Simulation summary

Calculations on Zr2FeRh [Fm-3m] with r2SCAN + SOC yield a m$_{orb}$(Zr) for M ∥ a of -0.011 Bohr magnetons, a m$_{orb}$(Fe) for M ∥ a of 0.022 Bohr magnetons and a m$_{orb}$(Rh) for M ∥ a of 0.022 Bohr magnetons.
Calculations on MoLa$_3$O$_7$ [#19] with r2SCAN+U and HSE06 (remark: signs depend on the cell's orientation) yield an e$_{14}$ of 0.08 C m⁻², an e$_{25}$ of -0.19 C m⁻² and an e$_{36}$ of 0.17 C m⁻².
Calculations on PdNiF$_5$ [#2] with r2SCAN+U yield a V/N of 13.3 A^3/atom.
With PET-OMat-S (machine-learned potential), we obtain for ZnPb$_5$S$_2$Te$_4$ [#8] an E$_f$ of -0.38 eV per atom.
Calculations on RhGaF$_6$ [#148] (absolute temperature 300 K) with r2SCAN yield an a-axis phonon thermal conductivity κ$_{ph}$ of 15 W m-1 K-1, a lattice contribution to the b-axis thermal conductivity of 15 W m-1 K-1 and a κ$_L$ along c of 22 W m-1 K-1.
Calculations on Pb$_2$Tl$_2$TeO$_6$ [#12] with HSE06 yield a calculated lowest direct bandgap of 2.60 eV, a calculated electronic band gap E$_g$ with SOC included of 2.43 eV and a calculated E$_g$^dir (with SOC) of 2.43 eV.
With r2SCAN, we obtain for Sr6CuAg [P-31c] a ρ of 3.14 g cm⁻³, a decomposition energy (negative if stable) of 50 meV per atom and a density of states at the Fermi level of 0.79 per eV per atom.
Calculations on Sc$_2$Cu$_2$O$_5$ (0 0 1) [#33] (terminated by half a layer of O over Cu, from the bulk band edges) with HSE06 yield a valence band maximum below the vacuum level of 7.06 eV.
With r2SCAN, we obtain for SrSiN$_2$ [#14] (absolute temperature 300 K) a single-grain lattice thermal conductivity κ$_l$ (a axis, 100 nm grain) of 2.7 W m-1 K-1, a lattice thermal conductivity along the b axis within a single 100 nm grain of 3.8 W m-1 K-1 and a lattice contribution to the thermal conductivity along c within one grain of size 100 nm of 4.7 W m-1 K-1.
With r2SCAN, we obtain for BiYO$_4$ [#14] a Fröhlich coupling constant α for electrons of 1.45, an electron polaron stabilization energy of 80 meV, a polaron mass for electrons of 0.58 m_e, a hole–LO-phonon Fröhlich coupling α$_h$ of 4.99, a hole-polaron binding energy E$_b$ of 294 meV and an effective longitudinal optical phonon frequency of 54 meV.
Calculations on HfK$_2$Cs$_2$S$_4$ [#21] with PBEsol (remark: doubtful) yield a hole conductivity effective mass (directional harmonic mean) of 5.863 m_e.
With r2SCAN+rVV10, we obtain for a chemically disordered alloy of Pb$_{0.636}$Mg$_{0.364}$S [#225] a ΔE$_{mix}$ of 72.3 meV per atom, an alloy interaction parameter of 0.625 eV per shared site, a ρ of 6.14 g cm⁻³ and an excess volume relative to Vegard's law of 2.5 %.
With r2SCAN+U, we obtain for Mn$_3$Cr$_2$SnP$_6$O$_{24}$ [#1] a V/N of 12.0 A^3/atom.
Calculations on the (010) surface of BiNbO4 [P-1] (ending in 2 O over Bi) with r2SCAN yield an average surface stress (f$_{xx}$ + f$_{yy}$)/2 (positive in tension) of 1.7 N/m.
Calculations on a (1 0 1)-oriented surface of TaSe$_3$ (tantalum triselenide) [#11] with r2SCAN+D4 yield a γ$_{surf}$ of 0.26 J/m².
With r2SCAN+rVV10, we obtain for NiTaSe$_3$ [#11] a d$_{NN}$(Ni–Se) of 2.29 angstrom and a d$_{NN}$(Ta–Se) of 2.46 angstrom.